Calculated properties

Formula & Space group & Method & Mean Bader basin volume (Cs) [Å³] & Mean Bader basin volume (La) [Å³] & Mean Bader basin volume (Gd) [Å³] & Mean Bader basin volume (S) [Å³] \\
\hline
GdLaCs$_{2}$S$_{4}$ & P$\bar{3}$m1, No. 164 & r2SCAN+rVV10 & 36.5 & 21.1 & 17.4 & 33.5 \\